Computed values

Formula	Space group	Case	Functional	Remark	Result
Er2CN3Br	Cmmm, no. 65	-	r²SCAN+rVV10	4f moments left out	net magnetic moment μ 0.00 Bohr magnetons per atom
RuCo2La6	C2/m, no. 12	-	r2SCAN meta-GGA	-	La 5d projected DOS at the Fermi level (states/eV per La atom) 0.72; La 4f projected DOS at the Fermi level (states/eV per La atom) 0.066; Co 3d projected DOS at the Fermi level (states/eV per Co atom) 0.30; Ru 4d projected DOS at the Fermi level (states/eV per Ru atom) 0.17
PdNi2P	Cmcm	(001) surface, 6.5 Å film	SCAN+rVV10	-	work function φ 4.12 eV
NiVO4	C2/m	-	r²SCAN+U	-	volume 11.1 Å^3/atom